formula	symmetry	case	functional	result
K2SrTa2O7	I4/mmm	-	r²SCAN+rVV10	volumetric mass density 6.23 g/cc; energy above the convex hull of competing phases -43 meV/atom; cohesive energy of the solid 6.42 eV per atom
KTaH6	P-4m2	no spin	GGA-PBE	volumetric mass density 4.22 g/cc; cohesive energy of the solid 2.78 eV per atom
CaMg	Pm-3m	spin polarization neglected	GGA-PBE	volumetric mass density 1.71 g/cc; cohesive energy of the solid 1.79 eV per atom; N(EF) 0.86 per eV per atom
V5Se4	I4/m	spin polarization neglected	r²SCAN	volumetric mass density 6.61 g/cc; cohesive energy of the solid 4.45 eV per atom; N(EF) 0.726 per eV per atom